With DFT-r2SCAN, we obtain for MgZn4Ga4 (I4/mmm) (remark: metallic, and in good metals electrons carry most of the heat) a ratio of bulk modulus to shear modulus of 6.44, a P-wave velocity V_P of 3.60 km/s, a transverse acoustic velocity of 1.29 km/s, a Debye velocity of 1.47 km/s, a Debye temp. of 172 K and a theoretical minimum κ_L of 0.54 W/(m·K).

Calculations on Na4RuH6 (R-3c) with DFT-r2SCAN yield a position of the strongest infrared absorption band of 1286 1/cm, an integrated intensity of the strongest infrared absorption band of 3841 km/mol, a total IR intensity of 10647 km/mol and a highest LO frequency of the IR-active modes of 1441 1/cm.

With DFT-r2SCAN, we obtain for Sr3Ir4Ge4 (I-43m) a formation energy from the elements of -0.71 eV atom⁻¹.

Calculations on Cu5Au6Ga (Immm) with DFT-r2SCAN yield an average Bader charge of Cu of 0.36 e, an average Bader charge of Au of -0.43 e and an average Bader charge of Ga of 0.74 e.

With DFT-r2SCAN, we obtain for LaNiIn3 (I4mm) a La 5d partial density of states at the Fermi level per eV per La atom of 0.77, a La 4f partial density of states at the Fermi level per eV per La atom of 0.097, a Ni 3d partial density of states at the Fermi level per eV per Ni atom of 0.49, an In 5s partial density of states at the Fermi level per eV per In atom of 0.040 and an In 5p partial density of states at the Fermi level per eV per In atom of 0.29.

With DFT-HSE06, we obtain for K2NaBP2 (C2/m) a high-frequency dielectric constant of 4.11, an index of refraction of 2.03, an optical birefringence of 0.287, a sub-gap reflectivity R of 0.115 and an α_el of 19.4 Å³ per formula unit.

Calculations on Hf2TiAl (P4/mmm) with DFT-r2SCAN yield an unscreened Drude plasma energy of 2.94 eV, a minimum principal-axis bare plasma energy ħω_p,min of 2.83 eV, a lowest plasmon energy of 16.52 eV, a Q_LSP (−ε′/ε″) at 633 nm of 0.19, an α_s (opaque sample) of 38 % and a fraction of daylight transmitted by a 10-nm-thick film of 20 %.

With DFT-r2SCAN, we obtain for KHg2RhF8 (P2/m) a formation energy from the elements of -1.90 eV atom⁻¹.

With DFT-r2SCAN, we obtain for MnPt9Ge2 (P4/mmm) a Ge 4p orbital occupancy per atom of 2.6 and a DOS-weighted average of E − E_F over occupied Ge 4p states of -5.44 eV.

With DFT-r2SCAN, we obtain for Zr5S8 (C2/m) a plasma energy ħω_p of 2.56 eV, a √⟨v_F²⟩ of 3.98 ×10⁵ m/s, a ρ_0λ product of 30.9 ×10⁻¹⁶ Ω m², a ħω_p,min of 1.19 eV, a largest principal plasma frequency of 3.14 eV and a ρλ along the most favorable axis of 20.8 ×10⁻¹⁶ Ω m².

With DFT-r2SCAN, we obtain for MnIr6Ga5 (Immm) a net spin moment of 0.00 μB per atom.

With r²SCAN+U+rVV10, we obtain for CsRbFeCl4 (P-1) an energy above the hull (EAH) of 31 meV/atom and a D_calc of 3.19 g/cm³.

With r²SCAN+rVV10, we obtain for a CuMnAs(001)/BeO(10-10) stack (remark: this method failed a lab check: work of separation) an ideal work of separation (W_sep) of 1.04 J/m^2.

Calculations on NaNi4O5 (C2/m) with DFT-r2SCAN yield a cell volume per atom of 9.2 A^3/atom.

Calculations on a (001)-oriented Li3RhH6 surface (Pnma) (H-terminated, with Li, 2 H and Rh beneath) with DFT-r2SCAN yield an energy of occupied surface states above the valence band maximum of 0.14 eV and a direction-averaged surface stress (tensile positive) of 0.4 N/m.

With r²SCAN+rVV10 shifted to the HSE06 gap, we obtain for TlNpS2F (P21/m) a calculated absorption edge offset above E_g of 0.12 eV, a lowest photon energy with direct absorption coefficient α_dir ≥ 10 μm⁻¹ of 2.47 eV, a direct absorption coefficient at 589 nm of 0.00 per μm and an ideal solar cell efficiency η (thickness L = 0.5 μm, direct absorption) of 16.7 %.

With DFT-r2SCAN, we obtain for anti-ThCr2Si2-type La2BiO2 a plasma energy ħω_p of 4.15 eV, a √⟨v_F²⟩ of 10.1 ×10⁵ m/s, a ρ_0λ product of 28.7 ×10⁻¹⁶ Ω m², a ħω_p,min of 0.17 eV, a largest principal plasma frequency of 5.09 eV and a ρλ along the most favorable axis of 19.1 ×10⁻¹⁶ Ω m².

Calculations on MgCuP (Pnma) with DFT-r2SCAN yield an orientation-averaged linear expansion coefficient α(300 K) of 17.7 ppm/°C, a fully quasi-harmonic thermal expansion coefficient at room temperature of 19.6 ppm/°C, a Grüneisen parameter γ at room temperature of 2.03, a (∂P/∂T)_V at room temperature of 5.2 MPa/K, a relative volume increase due to zero-point motion of 0.79 % of volume and an equilibrium volume at room temperature of 14.94 A^3/atom.

With DFT-r2SCAN, we obtain for YIrSn2 (Cmcm) an unscreened Drude plasma energy of 3.56 eV, a minimum principal-axis bare plasma energy ħω_p,min of 3.22 eV, a lowest plasmon energy of 15.62 eV, an α_s (opaque sample) of 48 %, a fraction of daylight transmitted by a 10-nm-thick film of 26 % and a width of the energy range where the principal components of Re ε differ in sign of 0.00 eV.

With DFT-r2SCAN, we obtain for LaCoRuGe2 (I-4m2) a L* value of 73, an a* value of -4, a b* coordinate in CIELAB colour space of 4 and a chroma in the CIE L*a*b* colour space of 6.

With DFT-r2SCAN, we obtain for Zn_Al in Ag2GaAlSe4 (I-4) (site fraction 1/4) a substitution energy of 1.59 eV.

Calculations on YAuO (P4/nmm) with DFT-r2SCAN yield an Y 4d orbital occupancy per atom of 1.4, a DOS-weighted average of E − E_F over occupied Y 4d states of -4.12 eV, an Au 5d orbital occupancy per atom of 9.7, a DOS-weighted average of E − E_F over occupied Au 5d states of -3.76 eV, an O 2p orbital occupancy per atom of 4.9 and a DOS-weighted average of E − E_F over occupied O 2p states of -4.11 eV.

Calculations on C15 EuPd2 with DFT-r2SCAN yield a volume-normalised absorption cross-section of a small spherical particle in water over 400–700 nm of 17 μm²/μm³ and a volume-normalised absorption cross-section of a small spherical particle in water over 700–1350 nm of 4.4 μm²/μm³.

With r²SCAN+rVV10, we obtain for MgZnGe2AsP3 (P1) a calculated E_gap of 1.34 eV.

Calculations on NiP (Pbca) with DFT-r2SCAN yield a modulus of elasticity in shear of 79 GPa and a modulus of elasticity of 205 GPa.

With DFT-r2SCAN, we obtain for CaN (C2/m) (600 K) a median heat-carrier speed in the least thermally conductive direction of 2.2 km/s and a median phonon scattering time for heat-carrying modes in the direction of poorest heat conduction of 3.2 ps.

Calculations on Cs3RbMo2O8 (P-3m1) with DFT-r2SCAN yield a NN Mo–O separation of 1.75 Å, a NN Rb–O separation of 2.81 Å and a NN Cs–O separation of 2.86 Å.

Calculations on K3BS3O12 (Ibca) with DFT-r2SCAN yield a modulus of elasticity in shear of 12.6 GPa, a modulus of elasticity of 33.0 GPa, a Poisson ratio of 0.31, a D_calc of 2.44 g/cm³, a bulk modulus B of 28.8 GPa and an A^U of 0.86.

Calculations on tetragonal TlSe with r²SCAN+rVV10 (remark: may be too low, without LO-TO splitting) yield a frequency of the highest phonon mode of 197 1/cm.

Calculations on Fm-3m TiC(100) on Pnma BaI2(100) with r²SCAN+rVV10 yield a smallest cross-interface atomic separation of 3.05 Å and an interface dipole barrier of 0.09 eV.

With DFT-r2SCAN, we obtain for MgZr2 (Cmcm) a formation energy from the elements of 0.03 eV atom⁻¹.

Calculations on Cu2CrSiSe4 (Pmn21) with PBEsol+DMFT yield a maximum dynamically screened moment of a d shell in the paramagnetic state of 4.443 μ_B and a largest instantaneous d-shell moment m_inst of 4.511 μ_B.